Simulation summary

rock-salt TiC; vdW-DF3-opt2; volume of the unit cell (Z = 4) 80.16 Å³
trigonal Al1 As1 N2 (space group P3m1); DFT (PBE); unit cell volume (4 atoms) 58.40 Å³